formula; space group; case; theory; remark; result
Ru2BaSi2; Fddd, #70; -; r²SCAN; -; volume 20 Å³ per atom
Cr3Mg2O8; P-1, #2; -; r2SCAN+U; -; "hole mass (at 14° from c) 1.5 m_e; hole mass (at 4° from the normal to the ac plane) 4.2 m_e; hole mass (at 15° from a) 11 m_e"
Zn5Sr2Si3; P4mm, #99; -; r²SCAN; -; "permittivity at 633 nm (ε1) 7.7; permittivity at 633 nm (ε2) 19"
Li5Si2As4; C2/m, #12; -; r²SCAN; -; "interband ε2 (3 eV) 7.2; interband ε2 (5 eV) 11"
Cs3AsTe4; Pnma; temperature: 300; Boltzmann equation in r2SCAN+rVV10; -; "mean lattice thermal conductivity at 300 K by the Boltzmann equation in r2SCAN 0.27 W/(m K); lattice thermal conductivity in its worst direction at 300 K by the Boltzmann equation in r2SCAN 0.22 W/(m K); ratio of the best direction's lattice thermal conductivity to the worst's at 300 K by the Boltzmann equation in r2SCAN 1.64; mean width of the phonons, as a share of their frequency, in r2SCAN with dispersion forces at 300 K 7.2 %; share of the lattice thermal conductivity that is tunnelling between modes in r2SCAN with dispersion forces at 300 K 46 %"
SnSb2Te4; R-3m; temperature: 600, bands: hse06, carriers: holes, doping: 19; phonons at Γ and the response to a field (r2SCAN+rVV10); -; "static permittivity, as AMSET was given it 284.8; polar phonon's effective energy 17 meV"
LaP7; P21/c, #14; -; r²SCAN; -; "elastic constant (C11) 110 GPa; elastic constant (C12) 32.2 GPa; elastic constant (C13) 38.4 GPa; elastic constant (C22) 113 GPa; elastic constant (C23) 33.1 GPa; elastic constant (C33) 108 GPa"
Pm2BaF8; C2/m, #12; -; r2SCAN shifted to the HSE06 gap; 4f levels left out; "onset of direct absorption at 1 per μm 9.41 eV; theoretical onset above band gap 0.17 eV; onset of direct absorption at 10 per μm 10.25 eV; direct absorption at 589 nm 0.00 per μm; efficiency of an ideal solar cell 0.5 μm thick by direct absorption 0.0 %"
calcium scandium germanate garnet; -; -; r²SCAN; -; "vibrational free energy (50 K) 71 meV/atom; vibrational free energy (100 K) 70 meV/atom; vibrational free energy (200 K) 62 meV/atom; vibrational free energy (298 K) 48 meV/atom; vibrational free energy (600 K) -32 meV/atom; vibrational free energy (1000 K) -193 meV/atom"
ZnFe6Ge; P4/mmm, #123; -1.6% isotropic strain within the (001) plane; PBEsol; -; "density of states within about 0.2 eV of the Fermi level 0.592 states/eV per atom; spin polarisation near the Fermi level -4.70 %; largest spin moment on one atom 2.427 μB; energy relative to the unstrained cell 2.680 meV/atom; mean in-plane stress, positive in tension -2.442 GPa"
AlGaPtSc; Cmc21, #36; -; r²SCAN; -; "plasma frequency 4.02 eV; rms Fermi velocity 5.59 ×10⁵ m/s; resistivity times mean free path 18.0 ×10⁻¹⁶ Ω m²; lowest plasma frequency 3.12 eV; highest plasma frequency 4.94 eV; resistivity times mean free path along best axis 12.1 ×10⁻¹⁶ Ω m²"
CaCl2; P42/mnm; (101) surface, 13.9 Å film; HSEsol; -; surface ionization energy 8.2 eV